First-principles data

NbFeOsAl (F-43m) by DFT (r2SCAN) → conventional cell volume (16 atoms) 222.9 Å³
Ir4As3Se5 (No. 146) by r²SCAN+rVV10 → cell volume V (hexagonal axes, 72 atoms) 1277 Å³
PbGeSe2 (I41/amd) by DFT (LDA) → cell volume V (16 atoms) 387.8 Å³, volume per atom 24.24 Å³
P (No. 6) by r²SCAN+rVV10 → cell volume V (10 atoms) 246.9 Å³
Ag2Pb3 (No. 164) by PBE+D3(BJ) → unit cell volume (5 atoms) 132.6 Å³
Sr4Ta2O9 (No. 165) by hybrid DFT (HSE06) → volume of the unit cell (Z = 2) 458.1 Å³
Ca2Ag (P-62m) by DFT-PBEsol → unit cell volume 264.6 Å³, number of formula units Z 3, volume per atom 29.40 Å³
ZrSi2 (No. 11) by DFT-PBEsol → unit cell volume 98.00 Å³, number of formula units Z 2, volume per atom 16.33 Å³